[BEEF-vdW] TaSiSe₂ (space group #194): cell volume = 175.0 Å³, number of atoms in the cell = 8
[DFT (r2SCAN)] In₄ScCa₃ (space group #123): cell volume (Z = 1) = 213.1 Å³